DFT results

compound	space group	method	unit cell volume (Z = 2) [Å³]	volume per atom [Å³]
monoclinic Ca1 F8 Y2	Cm, monoclinic	DFT (r2SCAN)	282.5	12.84